Simulation summary

Pt₄AuSi (space group I4/mcm, No. 140) by r2SCAN -> magnetic moment 0.00 μB per atom
LuPb3 (space group Pm-3m) by r2SCAN -> magnetic moment 0.00 μB per atom
RhAu₃Sn₄ (space group P3̄m1, No. 164) by r²SCAN+rVV10 -> magnetic moment 0.00 μB per atom
SrBiF₇ (space group C2/c, No. 15) by r2SCAN -> magnetic moment 0.00 μB per atom
Tc₃SnAs₆ (space group Cmce, No. 64) by r²SCAN+rVV10 -> magnetic moment 0.00 μB per atom
Li5BrF4 (space group I4/m) by r²SCAN0 -> magnetic moment 0.00 μB per atom
BaAlSiH (space group P3m1, No. 156) by HSE06 -> magnetic moment 0.00 μB per atom
WI₂F₆ (space group Cmmm, No. 65) by optB86b-vdW -> magnetic moment 0.00 μB per atom